Simulation summary

We ran PBE on PtPdCu2 in C2/m and found that its unit cell volume (8 atoms) is 111.6 Å³. We ran PET-OMat-S (machine-learned potential) on Al4 As8 Ga3 In1 in R3m and found that its unit cell volume (hexagonal axes) is 1169 Å³ and its number of formula units Z is 3. We ran PET-OMAD-S (machine-learned potential) on Ge1 Nb2 in P-62m and found that its unit cell volume is 150.9 Å³ and its number of atoms in the cell is 9. We ran r2SCAN on Fe1 Ga1 Mn6 O2 in Fm-3m (remark: doubtful) and found that its unit cell volume (Z = 4) is 515.0 Å³. When Ag3 Rh4 Ti1 in P4/mmm is calculated with PBEsol, the unit cell volume is 118.4 Å³, the number of formula units Z is 1 and the volume per atom is 14.80 Å³. When Ba1 O13 Ti6 in C2/m is calculated with r²SCANh, the unit cell volume (40 atoms) is 518.8 Å³ and the volume per atom is 12.97 Å³. When As3 Ga4 P1 in Pmm2 is calculated with PBEsol, the unit cell volume is 175.8 Å³ and the number of atoms in the cell is 8. We ran r²SCAN+SOC on Al1 As3 In3 N1 in P3m1 and found that its unit cell volume is 188.5 Å³ and its number of formula units Z is 1. When half-Heusler MnNiSb in F-43m is calculated with vdW-DF-cx, the unit cell volume (Z = 4) is 201.4 Å³. When LiYbPb in P-6m2 is calculated with r2SCAN, the unit cell volume is 222.0 Å³ and the number of atoms in the cell is 9. We ran r2SCAN on Ni2 Sn1 Tm1 in P6_3/mmc and found that its unit cell volume is 135.6 Å³ and its number of atoms in the cell is 8. When La3Se2S in I4/mmm is calculated with r²SCAN+rVV10, the unit cell volume (Z = 2) is 325.8 Å³. When VMnRu in P3m1 is calculated with r2SCAN, the unit cell volume is 80.64 Å³, the number of formula units Z is 2 and the volume per atom is 13.44 Å³. We ran MACE-MPA-0 (machine-learned potential) on Cu1 Ga1 Mg2 Te4 in I-42m and found that its unit cell volume is 503.8 Å³ and its number of atoms in the cell is 16. We ran r²SCAN+U on Cr1 O11 P4 in P2_1/c and found that its unit cell volume (64 atoms) is 843.5 Å³ and its volume per atom is 13.18 Å³. We ran r²SCAN+rVV10 on Bi5 Cl4 I4 La3 O8 in Cmm2 and found that its unit cell volume is 1062 Å³ and its number of formula units Z is 2. We ran r2SCAN on DyAl3 in R-3m and found that its unit cell volume (hexagonal axes, 36 atoms) is 690.1 Å³. We ran PET-MAD-S 1.6+D3(BJ) (machine-learned potential) on Cd1 Hg3 Se4 in R3m and found that its unit cell volume (hexagonal axes) is 697.2 Å³ and its number of atoms in the cell is 24. When Cu1 Hf1 In1 Pd1 in F-43m is calculated with r²SCAN+rVV10, the unit cell volume is 266.4 Å³ and the number of formula units Z is 4. We ran rev-vdW-DF2 on O2 S1 Se1 Te2 in Pm (remark: doubtful: it relaxed to a cell whose proportions differ from the given one's by over 8%) and found that its unit cell volume is 114.6 Å³ and its number of atoms in the cell is 6. When Pt2ZnAu in C2/c is calculated with PBEsol, the unit cell volume (Z = 4) is 242.1 Å³. We ran r²SCAN+U on Ti2RuO5 in Pmn21 and found that its unit cell volume is 856.8 Å³ and its number of formula units Z is 10. When Rh2O3(II)-type Ga2O3 is calculated with PET-OMat-S+D3(BJ) (machine-learned potential), the unit cell volume (20 atoms) is 193.4 Å³. We ran PBE on In1 O4 Sc1 Zn1 in R3m and found that its unit cell volume (hexagonal axes, Z = 3) is 276.7 Å³.